tetragonal Cs<sub>2</sub>LiRh<sub>2</sub>ZnAs<sub>2</sub>Se<sub>2</sub> (#115) / DFT-r2SCAN / unit cell volume (10 atoms) 247.7 Å³ / volume per atom 24.77 Å³